Q: What does r2SCAN with HSE06 band edges give for the point defect V$_{S}$ in Ba$_2$Cd$_2$Cu$_2$S$_5$ [C2/m, monoclinic] (on the 2a site, fractional coordinates 0, 0, 0) (remark: further charges may be stable)?
A: The transition level (+2/0) above E$_v$ is 0.93 eV, the transition level (+2/0) below E$_c$ is 1.26 eV, the acceptor level (0/-1) above E$_v$ is 2.13 eV and the acceptor level (0/-1) below E$_c$ is 0.06 eV.

Q: What does hybrid DFT (HSE06) give for the point defect H$_{N}$ in amorphous Si$_{0.4}$N$_{0.4}$O$_{0.2}$ (mean of the individual site values) (remark: this method failed its lab check in oxides; a learned potential made the glass)?
A: The transition level (+2/0) above E$_v$ is 1.51 eV and the transition level (+2/0) below E$_c$ is 3.18 eV.

Task: estimate the r2SCAN+rVV10 with HSE06 band edges result for the point defect N$_{Se}$ in In$_6$Se$_7$ [P2$_1$/m, monoclinic] (Wyckoff 2e, x = 0.16, y = 0.25, z = 0.49).
Answer: acceptor level (0/-1) above E$_v$ 0.00 eV and acceptor level (0/-1) below E$_c$ 0.30 eV

Task: estimate the r2SCAN with HSE06 band edges result for the point defect V$_{Se}$ in 4M-yttrium fluoroselenide (Wyckoff 2e, x = 0.16, y = 0.25, z = 0.99) (remark: further charges may be stable).
Answer: double donor level (+2/+1) above E$_v$ 2.21 eV and double donor level (+2/+1) below E$_c$ 0.84 eV

Q: What does DD-RSH-CAM give for Cl on O's site in SrAl2O4 [P21] (site 2a at 0.34 0.5 0.33)?
A: The transition level (+1/-1) above E$_v$ is 6.74 eV and the transition level (+1/-1) below E$_c$ is 1.56 eV.

Q: What does r2SCAN with HSE06 band edges give for the point defect F$_{i}$ in rhombohedral dysprosium oxyfluoride (remark: 4f levels left out)?
A: The transition level (+1/-1) above E$_v$ is 1.51 eV and the transition level (+1/-1) below E$_c$ is 5.16 eV.

Q: What does DD-RSH-CAM give for the point defect V$_{N}$ in orthorhombic calcium silicon nitride (8c position, (x, y, z) = (0.2, 0.57, 0.41)) (remark: further charges may be stable)?
A: The transition level (+3/+1) above E$_v$ is 1.83 eV, the transition level (+3/+1) below E$_c$ is 3.63 eV, the donor level (+1/0) above E$_v$ is 4.03 eV, the donor level (+1/0) below E$_c$ is 1.42 eV, the acceptor level (0/-1) above E$_v$ is 4.04 eV and the acceptor level (0/-1) below E$_c$ is 1.42 eV.

Q: What does r2SCAN with HSE06 band edges give for the point defect Y$_{Mg}$ in spinel MgS$_4$Y$_2$ (remark: further charges may be stable)?
A: The donor level (+1/0) above E$_v$ is 2.74 eV and the donor level (+1/0) below E$_c$ is 0.04 eV.

Q: What does hybrid DFT (HSE06) give for Fe on Zn's site in Sr2ZnBiP [P21/m]?
A: The acceptor level (0/-1) above E$_v$ is 0.76 eV and the acceptor level (0/-1) below E$_c$ is 0.08 eV.

Q: What does DFT (r2SCAN) give for the Ge$_{Zr}$–Ga$_{Zr}$ center in monoclinic zirconium dioxide (remark: a level of Ga_Zr–Ge_Zr may be missing)?
A: The acceptor level (0/-1) above E$_v$ is 0.31 eV and the transition level (-1/-3) above E$_v$ is 3.19 eV.

Q: What does DD-RSH-CAM give for the point defect Cl$_{S}$ in I-copper tungsten sulfide [I-42m, tetragonal]?
A: The donor level (+1/0) above E$_v$ is 1.50 eV and the donor level (+1/0) below E$_c$ is 1.30 eV.

Q: What does r2SCAN+rVV10 with HSE06 band edges give for the point defect V$_{S}$ in ordered Hg$_{0.5}$Cd$_{0.5}$Se$_{0.5}$S$_{0.5}$ [R3m, rhombohedral] (remark: further charges may be stable)?
A: The transition level (+2/0) above E$_v$ is 0.29 eV and the transition level (+2/0) below E$_c$ is 0.40 eV.

Task: estimate the r2SCAN with HSE06 band edges result for Fe on Zr's site in ZrOS [P213].
Answer: triple donor level (+3/+2) above E$_v$ 0.04 eV, triple donor level (+3/+2) below E$_c$ 3.50 eV, transition level (+2/0) above E$_v$ 0.54 eV, transition level (+2/0) below E$_c$ 3.00 eV, acceptor level (0/-1) above E$_v$ 0.56 eV and acceptor level (0/-1) below E$_c$ 2.98 eV

Q: What does hybrid DFT (HSE06) give for the point defect Ag$_{Si}$ in amorphous Si–N (42.9 at.% Si and 57.1 at.% N) (mean of the individual site values) (remark: this method failed its lab check in oxides; a learned potential made the glass)?
A: The acceptor level (0/-1) above E$_v$ is 0.94 eV, the acceptor level (0/-1) below E$_c$ is 3.27 eV, the double acceptor level (-1/-2) above E$_v$ is 1.54 eV, the double acceptor level (-1/-2) below E$_c$ is 2.67 eV, the triple acceptor level (-2/-3) above E$_v$ is 2.46 eV and the triple acceptor level (-2/-3) below E$_c$ is 1.75 eV.

Q: What does hybrid DFT (HSE06) give for the point defect Ga$_{Ge}$ in GeO$_6$S$_2$ [P2$_1$/c, monoclinic]?
A: The double donor level (+2/+1) above E$_v$ is 0.47 eV, the double donor level (+2/+1) below E$_c$ is 4.59 eV, the donor level (+1/0) above E$_v$ is 1.33 eV, the donor level (+1/0) below E$_c$ is 3.74 eV, the acceptor level (0/-1) above E$_v$ is 1.35 eV and the acceptor level (0/-1) below E$_c$ is 3.72 eV.

Task: estimate the r2SCAN with HSE06 band edges result for Ce on Sc's site in pyrochlore Sc2Si2O7 [Fd-3m].
Answer: donor level (+1/0) above E$_v$ 3.30 eV and donor level (+1/0) below E$_c$ 2.38 eV

Task: estimate the DD-RSH-CAM result for the point defect V$_{O}$ in stibiocolumbite (NbO$_4$Sb) (on the 4a site, fractional coordinates 0.08, 0.7, 0.44) (remark: further charges may be stable).
Answer: double donor level (+2/+1) above E$_v$ 3.30 eV, double donor level (+2/+1) below E$_c$ 1.00 eV, donor level (+1/0) above E$_v$ 3.33 eV and donor level (+1/0) below E$_c$ 0.96 eV

Q: What does DFT (r2SCAN) give for P on C's site next to a vacancy of C in 4H-SiC [P63mc]?
A: The triple donor level (+3/+2) above E$_v$ is 0.45 eV, the double donor level (+2/+1) above E$_v$ is 0.68 eV and the transition level (+1/-1) above E$_v$ is 1.81 eV.

Task: estimate the DFT (r2SCAN) result for the V$_{Sn}$–Ta$_{Sn}$ center in rutile tin dioxide (remark: the host may rearrange around Ta_Sn–v_Sn(0); Ta_Sn–v_Sn can rearrange into a lower defect).
Answer: transition level (0/-2) above E$_v$ 0.92 eV

Task: estimate the DD-RSH-CAM result for the point defect Li$_{Zn}$ in La$_2$MgTe$_5$Zn [Cmc2$_1$, orthorhombic].
Answer: acceptor level (0/-1) above E$_v$ 0.02 eV and acceptor level (0/-1) below E$_c$ 1.39 eV

Task: estimate the DFT (r2SCAN) result for the V$_{O}$–Cl$_{O}$ center in cuprite (copper(I) oxide).
Answer: donor level (+1/0) above E$_v$ 0.36 eV and acceptor level (0/-1) above E$_v$ 0.54 eV

Q: What does hybrid DFT (HSE06) give for the point defect Li$_{Mg}$ in F$_5$GaMg [C222$_1$, orthorhombic] (remark: further charges may be stable)?
A: The acceptor level (0/-1) above E$_v$ is 1.31 eV and the acceptor level (0/-1) below E$_c$ is 7.03 eV.

Q: What does hybrid DFT (HSE06) give for the point defect H$_{i}$ in β-calcium nitride (remark: further charges may be stable)?
A: The transition level (+1/-1) above E$_v$ is 1.67 eV and the transition level (+1/-1) below E$_c$ is 0.05 eV.

Q: What does r2SCAN with HSE06 band edges give for the point defect Si$_{i}$ in YSO [P2$_1$/c, monoclinic] (remark: further charges may be stable)?
A: The transition level (+4/+2) above E$_v$ is 3.31 eV, the transition level (+4/+2) below E$_c$ is 3.21 eV, the transition level (+2/-2) above E$_v$ is 4.90 eV, the transition level (+2/-2) below E$_c$ is 1.62 eV and the triple acceptor level (-2/-3) above E$_v$ is 5.88 eV.

Task: estimate the hybrid DFT (HSE06) result for the point defect In$_{i}$ in AgInO$_8$S$_2$ [C2/m, monoclinic].
Answer: transition level (+3/+1) above E$_v$ 1.17 eV and transition level (+3/+1) below E$_c$ 3.14 eV

Task: estimate the DD-RSH-CAM result for the point defect H$_{i}$ in HfMg$_2$O$_4$ [C2/m, monoclinic].
Answer: transition level (+1/-1) above E$_v$ 5.32 eV and transition level (+1/-1) below E$_c$ 2.11 eV

Task: estimate the PBE0 result for the V$_{In}$–Sn$_{In}$ center in IGZO [P2/m, monoclinic] (chemically ordered alloy) (remark: the host may rearrange around Sn_In–v_In(+1)).
Answer: transition level (+1/-1) above E$_v$ 1.38 eV

Task: estimate the r2SCAN with HSE06 band edges result for the point defect Si$_{B}$ in B$_6$BrK$_3$O$_{10}$ [R3m, rhombohedral] (9b site (0.25, 0.75, 0.34)).
Answer: transition level (+1/-1) above E$_v$ 5.01 eV and transition level (+1/-1) below E$_c$ 1.64 eV

Q: What does r2SCAN with HSE06 band edges give for the point defect Eu$_{Sr}$ in strontium pyrovanadate [C2/m, monoclinic]?
A: The donor level (+1/0) above E$_v$ is 2.86 eV and the donor level (+1/0) below E$_c$ is 2.03 eV.

Task: estimate the r2SCAN+rVV10 with HSE06 band edges result for the point defect H$_{i}$ in Rb$_2$Se$_2$ [P-62m, hexagonal] (remark: further charges may be stable).
Answer: acceptor level (0/-1) above E$_v$ 0.97 eV and acceptor level (0/-1) below E$_c$ 0.90 eV

Task: estimate the r2SCAN with HSE06 band edges result for the point defect O$_{N}$ in GaN$_3$Sr$_3$ [P6$_3$/m, hexagonal] (remark: further charges may be stable).
Answer: donor level (+1/0) above E$_v$ 1.41 eV and donor level (+1/0) below E$_c$ 0.02 eV

Q: What does r2SCAN with HSE06 band edges give for Al on Si's site in Na5Nd4Si4O16F [I-4] (remark: 4f levels left out)?
A: The acceptor level (0/-1) above E$_v$ is 1.33 eV and the acceptor level (0/-1) below E$_c$ is 5.00 eV.